| Compound | Symmetry | System | Functional | Result |
|---|---|---|---|---|
| LiTaN2 | R-3m | - | r2SCAN | magnetic moment per atom 0.0 μB/atom |
| Zn2P2S7 | C2 | - | r2SCAN | phonon contribution to the Helmholtz free energy (T = 50 K) 48 meV/atom; phonon contribution to the Helmholtz free energy (T = 100 K) 45 meV/atom; phonon contribution to the Helmholtz free energy (T = 200 K) 31 meV/atom; phonon contribution to the Helmholtz free energy (T = 600 K) -104 meV/atom; phonon contribution to the Helmholtz free energy (T = 1000 K) -309 meV/atom |
| CaLaMgTaO6 | Pc | - | r2SCAN | elastic constant C11 276 GPa; elastic constant C12 101 GPa; elastic constant C13 107 GPa; elastic constant C22 244 GPa; elastic constant C23 98.3 GPa; elastic constant C33 253 GPa |
| Rh2Al9 | P21/c | calculated at 300 K | r2SCAN | frequency at 50% cumulative lattice thermal conductivity 61 cm^-1; frequency at 90% cumulative lattice thermal conductivity 143 cm^-1 |
| ScYN2 | Pmm2 | - | PET-OMat-S (machine-learned potential) | lowest optical phonon frequency at Γ (imaginary shown as negative) 55.02 cm^-1 |
| TlAgI2 | I4/mcm | electrons in the conduction band | r2SCAN + spin-orbit coupling | thermoelectric power at 300 K and a carrier density of 1e+18 cm⁻³ -416 μV K⁻¹; thermoelectric power at 300 K and a carrier density of 1e+19 cm⁻³ -224 μV K⁻¹; thermoelectric power at 300 K and a carrier density of 1e+20 cm⁻³ -76 μV K⁻¹ |
| CuInCl4 | I-4 | - | r2SCAN | ΔEf -1.1 eV/atom |
| YTiFe11C | Imm2 | - | r2SCAN + spin-orbit coupling | orbital magnetic moment of carbon with spins along the a axis -0.002 Bohr magnetons |